Task: estimate the PET-MAD-S 1.6 (machine-learned potential) result for WTiSi$_2$ (Pmm2, #25).
Answer: unit cell volume 57.96 Å³ and number of atoms in the cell 4

Task: estimate the rev-vdW-DF2 result for alpha-GeSe (Pnma, #62).
Answer: unit cell volume 188.7 Å³ and number of formula units Z 4

Q: What does RPBE give for Cd3As2 (I41/acd)?
A: The unit cell volume (Z = 32) is 4493 Å³.

Q: What does r²SCAN+rVV10 give for rhombohedral BaBiO$_3$ (R$\bar{3}$, #148)?
A: The unit cell volume (hexagonal axes) is 491.7 Å³, the number of formula units Z is 6 and the volume per atom is 16.39 Å³.

Q: What does DFT-PBE give for Li$_4$AsCl (R$\bar{3}$m, #166)?
A: The unit cell volume (hexagonal axes) is 357.1 Å³ and the number of atoms in the cell is 18.

Task: estimate the PBEsol+D3(BJ) result for Ga$_2$AlP$_3$ (P6$_3$mc, #186).
Answer: unit cell volume (Z = 2) 236.6 Å³ and volume per atom 19.71 Å³

Q: What does hybrid DFT (HSE06) give for Hg2MgZnSe4 (C2)?
A: The unit cell volume is 431.2 Å³ and the number of atoms in the cell is 16.

Q: What does PET-MAD (a learned potential that was trained on r²SCAN), at its own relaxed structure and not DFT's give for alpha-NbO$_2$ (I4$_1$/a, #88)?
A: The unit cell volume is 1125 Å³ and the number of atoms in the cell is 96.

Task: estimate the DFT (r2SCAN) result for Al$_4$N$_3$As (Cm, #8).
Answer: unit cell volume 208.2 Å³ and number of atoms in the cell 16

Q: What does DFT (r2SCAN) give for Sr4Ni2Cr2O11 (C2/m)?
A: The unit cell volume (Z = 2) is 491.7 Å³.

Task: estimate the vdW-DF2 result for Ta$_{10}$CoRh (I4/mmm, #139).
Answer: unit cell volume (24 atoms) 438.8 Å³ and volume per atom 18.28 Å³

Q: What does r²SCAN+U give for Ba$_5$V$_5$O$_{14}$ (P1, #1)?
A: The unit cell volume is 678.2 Å³, the number of atoms in the cell is 48 and the volume per atom is 14.13 Å³.

Task: estimate the DFT-PBEsol result for Sr3YSi4 (Cm).
Answer: unit cell volume (Z = 2) 401.6 Å³ and volume per atom 25.10 Å³

Task: estimate the DFT (r2SCAN) result for CaMnHf2Se6 (R3).
Answer: unit cell volume (hexagonal axes, 30 atoms) 756.6 Å³

Task: estimate the N12 result for Sn$_4$STe$_3$ (R$\bar{3}$m, #166).
Answer: unit cell volume (hexagonal axes) 703.9 Å³ and number of formula units Z 3

Q: What does MACE-MPA-0 (machine-learned potential) give for CdZn$_2$O$_3$ (I$\bar{4}$m2, #119)?
A: The unit cell volume (12 atoms) is 165.5 Å³.

Task: estimate the WC result for RbInO2 (R-3m).
Answer: unit cell volume (hexagonal axes, Z = 3) 184.0 Å³

Task: estimate the PET-OMat-S (machine-learned potential) result for Ru2Hf2C3 (C2/m).
Answer: unit cell volume 175.8 Å³, number of atoms in the cell 14 and volume per atom 12.56 Å³

Task: estimate the DFT (r2SCAN) result for Cu$_2$ZnGeTe$_4$ (I$\bar{4}$2m, #121).
Answer: unit cell volume (Z = 2) 435.1 Å³

Q: What does DFT-PBEsol give for Y$_2$BiS (Fd$\bar{3}$m, #227)?
A: The unit cell volume (64 atoms) is 1598 Å³.

Q: What does MACE-MPA-0 (machine-learned potential) give for Ca$_2$PdAgP$_2$ (P$\bar{6}$m2, #187)?
A: The unit cell volume (6 atoms) is 123.3 Å³.

Task: estimate the DFT (r2SCAN) result for Ce$_2$CoSi$_2$ (C2/m, #12).
Answer: unit cell volume 403.0 Å³, number of atoms in the cell 20 and volume per atom 20.15 Å³

Task: estimate the r²SCAN+U result for NdCuO3 (Pbcm).
Answer: unit cell volume (Z = 4) 266.0 Å³ and volume per atom 13.30 Å³

Task: estimate the DFT (LDA) result for H4NF (P63mc).
Answer: unit cell volume (12 atoms) 112.8 Å³

Task: estimate the r²SCAN+rVV10+SOC result for GeIn2Sb2Te7 (P3m1).
Answer: unit cell volume (Z = 1) 371.7 Å³ and volume per atom 30.98 Å³

Q: What does CHGNet 0.3.0 (machine-learned potential) give for hexagonal Na$_3$Sb (P6$_3$/mmc, #194)?
A: The unit cell volume (Z = 2) is 242.9 Å³.

Task: estimate the DFT (r2SCAN) result for Nb$_{20}$Co$_3$Pt$_6$Al (Pm, #6).
Answer: unit cell volume (30 atoms) 495.6 Å³

Q: What does DFT (r2SCAN) give for ZrTi2N4 (Pnma)?
A: The unit cell volume (Z = 4) is 289.2 Å³ and the volume per atom is 10.33 Å³.

Task: estimate the PET-MAD-S 1.6 (machine-learned potential) result for Cs2SnGeBr6 (P4/mmm).
Answer: unit cell volume 368.6 Å³ and number of atoms in the cell 10

Task: estimate the SevenNet-l3i5 (machine-learned potential) result for LiBiHf$_2$O$_6$ (P4/mmm, #123).
Answer: unit cell volume 136.8 Å³ and number of formula units Z 1

Task: estimate the DFT (r2SCAN) result for Na3AlF6 (P21/c).
Answer: unit cell volume 229.0 Å³, number of atoms in the cell 20 and volume per atom 11.45 Å³

Q: What does EAM (force field) give for MgPt$_4$Pd$_4$ (I4/mmm, #139)?
A: The unit cell volume (18 atoms) is 273.6 Å³.